| Compound | Symmetry | Functional | Remark | Result |
|---|---|---|---|---|
| orthorhombic NiGdO3 | - | r2SCAN+U | - | net magnetic moment 8.0 μB/formula unit |
| CoPd4Zn | P4/mmm | DFT-LDA | another spin order may be lower | net moment m per formula unit 2.67 Bohr magnetons |
| MnCaC2O6 | R-3, rhombohedral | r2SCAN meta-GGA | other calculations of this phase find no net moment | total spin moment 5.0 μB per formula unit |
| TaInAl2 | I4/mmm | r2SCAN meta-GGA | - | magnetic moment per formula unit 0.00 μB |
| Ni2AgAu3 | P4/mmm, tetragonal | DFT (PBEsol) | - | magnetic moment per formula unit 0.12 μB |
| Sr2SeS | R-3m, rhombohedral | HSEsol | - | total magnetic moment per formula unit 0.00 μB |
| VNb3Ta | C2/m, monoclinic | r2SCAN meta-GGA | - | magnetic moment per formula unit 0.00 μB |
| Cr2LiF6 | R3, rhombohedral | DFT (PBE) | - | total spin moment 7.00 μB/formula unit |
| tavorite-type Fe(SO4)(OH) | C2/c | r2SCAN+rVV10 | - | total moment μ_tot 0.00 μB per formula unit |
| In3Ni5Mg2 | R-3m, rhombohedral | DFT (PBEsol) | - | net moment m per formula unit 0.00 Bohr magnetons |
| BePt3Zr5 | P63/mcm, hexagonal | r2SCAN meta-GGA | - | net moment per formula unit 0.00 μB |
| Fe3P | I-4 | r2SCAN meta-GGA | - | magnetic moment per formula unit 6.94 μB |
| Rh6LaAs4 | P-6m2, hexagonal | r2SCAN meta-GGA | - | magnetic moment 0.00 μB per formula unit |
| SrAg2NpCl8 | P-1 | r2SCAN+rVV10 | - | net moment per formula unit 3.0 μB |
| Ga5In | I-4m2, tetragonal | r2SCAN meta-GGA | - | net moment 0.00 μB/formula unit |
| Pd3Co | P63/mmc, hexagonal | AM05 | - | total magnetic moment 3.14 μB per formula unit |
| In3Cd15Zr36N19 | P-6m2, hexagonal | r2SCAN meta-GGA | - | magnetic moment 0.00 μB/formula unit |
| Ba2TiVO6 | P4/mmm | r2SCAN meta-GGA | other calculations of this phase find no net moment | magnetic moment 1.0 μB per formula unit |
| FeCrVO7 | Cc | r2SCAN+U | - | total magnetic moment 0.00 μB per formula unit |
| MoTeO6 | P21/c, monoclinic | r2SCAN meta-GGA | - | magnetic moment per formula unit 0.00 μB |
| TiNbAlC | P63mc | r2SCAN meta-GGA | - | magnetic moment 0.00 μB per formula unit |
| Y2SiP | Cmcm, orthorhombic | r2SCAN meta-GGA | - | net moment per formula unit 0.00 μB |
| Fe2Mn3O8 | Pmn21, orthorhombic | r2SCAN+U | - | net moment 1.00 μB/formula unit |
| Sb3AsTe2 | P-3m1, trigonal | r2SCAN+D4 | - | net magnetic moment 0.00 μB per formula unit |
| Ta4MnMgO12 | Cmmm, orthorhombic | HSE06 hybrid DFT | - | total spin moment per formula unit 0.00 μB |
| Al3Ac | P63/mmc, hexagonal | r2SCAN meta-GGA | - | total moment μ_tot 0.00 μB per formula unit |
| AlLa3SrTe3 | Pm-3m, cubic | r2SCAN+rVV10 | - | net magnetic moment 0.00 μB/formula unit |
| Co2Sc2Sr4O9 | Fmmm, orthorhombic | r2SCAN meta-GGA | - | total magnetic moment per formula unit 0.00 μB |
| CoPdOTe | R3m, rhombohedral | DFT (PBE) | another spin order may be lower | net moment 2.41 μB/formula unit |
| Nb3SbTe3 | P63/m | r2SCAN+rVV10 | - | total magnetic moment 0.00 μB/formula unit |
| USbTe | P4/nmm | DFT (PBEsol) | - | total spin moment 2.50 μB/formula unit |
| FeTlF6 | R-3, rhombohedral | r2SCAN meta-GGA | - | net moment 0.00 μB/formula unit |